We ran r2SCAN+U on CrP3O9 in C2/c, monoclinic (remark: has imaginary modes; without LO-TO splitting) and found that its maximum zone-center phonon frequency (no LO-TO splitting) is 1336 cm⁻¹. We ran r²SCAN on Na5InO4 in Pmmn, orthorhombic and found that its bandgap pressure coefficient αP is 40.6 meV/GPa, its computed band gap volume deformation potential is -2.26 eV, its computed V(∂Eg^dir/∂V) is -2.42 eV and its bulk modulus (K) is 55.7 GPa.